Calculated properties

F₂Hg in P4₂/mnm was studied in PET-OMat-S+D3(BJ) (machine-learned potential), where its unit cell volume (Z = 2) equals 103.6 Å³.

BiCa₂NaO₅ in Immm was studied in r2SCAN, where its unit cell volume equals 272.3 Å³, its number of atoms in the cell equals 18 and its volume per atom equals 15.13 Å³.

Within EAM (force field), CuTi₂W in P4/mmm (remark: doubtful: it relaxed to a cell whose proportions differ from the given one's by over 8%) is found to have a unit cell volume of 63.37 Å³, a number of formula units Z of 1 and a volume per atom of 15.84 Å³.

BrLaO₂Sr in I4mm was studied in revTPSS, where its unit cell volume (Z = 2) equals 227.6 Å³ and its volume per atom equals 22.76 Å³.

Within r²SCAN+rVV10, SSe₃Ti₂ in Pm is found to have a unit cell volume of 128.9 Å³, a number of formula units Z of 1 and a volume per atom of 21.49 Å³.

BeI2 in I41/acd was studied in PET-MAD (a learned potential that was trained on r²SCAN), at its own relaxed structure and not DFT's, where its unit cell volume equals 3308 Å³ and its number of formula units Z equals 32.

Within SevenNet-l3i5 (machine-learned potential), AlNaO₄Si in C2 is found to have a unit cell volume (Z = 6) of 580.5 Å³ and a volume per atom of 13.82 Å³.

Within AM05+U, Mn₂Sb₂Yb in P3̄m1 is found to have a unit cell volume (Z = 1) of 119.4 Å³.

CoF₆Mn in P1̄ was studied in r²SCAN+U, where its unit cell volume equals 96.40 Å³ and its number of formula units Z equals 1.

GeO₄Si in I4̄ was studied in PBE, where its unit cell volume equals 190.7 Å³ and its number of formula units Z equals 2.

In₂Pd in Fddd was studied in PET-OMAD-S (machine-learned potential), where its unit cell volume equals 959.6 Å³, its number of atoms in the cell equals 48 and its volume per atom equals 19.99 Å³.

Pb2Sn2STe3 in C2/m was studied in PBEsol, where its unit cell volume equals 483.7 Å³ and its number of formula units Z equals 2.

Within HSE06, AsB₅Bi₂P₂ in P1 is found to have a unit cell volume (10 atoms) of 148.8 Å³ and a volume per atom of 14.88 Å³.

Mn2B in I4/mcm was studied in SevenNet-l3i5 (machine-learned potential), where its unit cell volume (12 atoms) equals 105.5 Å³.

Within LDA, CaZn₂ in Imma is found to have a unit cell volume (12 atoms) of 228.6 Å³ and a volume per atom of 19.05 Å³.

Within HSE06, PRe₂ in Pnma is found to have a unit cell volume of 161.4 Å³, a number of atoms in the cell of 12 and a volume per atom of 13.45 Å³.

Within HISS, AlIn₄PSb₄ in R3m is found to have a unit cell volume (hexagonal axes) of 940.9 Å³, a number of formula units Z of 3 and a volume per atom of 31.36 Å³.

Hf2Zr3CN4 in R-3m was studied in PBEsol, where its unit cell volume (hexagonal axes) equals 354.1 Å³ and its number of atoms in the cell equals 30.

Within PBEsol, Ga₃HfZn₃ in R3̄m is found to have a unit cell volume (hexagonal axes, 21 atoms) of 366.0 Å³.

CuINZn in R3m was studied in r2SCAN, where its unit cell volume (hexagonal axes, 12 atoms) equals 204.1 Å³.

GdLiO₆Ti₂ in Pmc2₁ was studied in r²SCAN+U, where its unit cell volume equals 219.8 Å³, its number of formula units Z equals 2 and its volume per atom equals 10.99 Å³.

IrLa₃Rh in C2/m was studied in r2SCAN, where its unit cell volume (20 atoms) equals 600.0 Å³ and its volume per atom equals 30.00 Å³.

Ag₂BrCl in P4/mmm was studied in r²SCAN+rVV10, where its unit cell volume equals 88.92 Å³ and its number of formula units Z equals 1.

B2 AlRh was studied in CHGNet 0.3.0 (machine-learned potential), where its unit cell volume (2 atoms) equals 27.14 Å³.

C₂H₃HgClN in P2₁/m was studied in r²SCAN+rVV10, where its unit cell volume equals 205.8 Å³ and its number of atoms in the cell equals 16.

LiO₃W in R3̄c was studied in PET-MAD-S 1.6 (machine-learned potential), where its unit cell volume (hexagonal axes) equals 309.6 Å³ and its number of atoms in the cell equals 30.

Within r2SCAN, InPd₂Zr in Fm3̄m is found to have a unit cell volume of 285.0 Å³ and a number of formula units Z of 4.

Within B3LYP, C₂₆Ca₂₇Se₉Si in P3m1 is found to have a unit cell volume (Z = 1) of 1252 Å³ and a volume per atom of 19.88 Å³.

Within PBEsol, Co₃Cu₄ in R3 is found to have a unit cell volume (hexagonal axes) of 229.2 Å³ and a number of atoms in the cell of 21.

Within PET-OMat-S (machine-learned potential), BaH₄Sb₄Sr₃ in P1 is found to have a unit cell volume of 321.9 Å³ and a number of atoms in the cell of 12.

Within r2SCAN, PbIn2O5 in Pnma is found to have a unit cell volume of 430.4 Å³ and a number of formula units Z of 4.

InGa3AsBi3 in Pmm2 was studied in PBEsol, where its unit cell volume equals 245.7 Å³ and its number of atoms in the cell equals 8.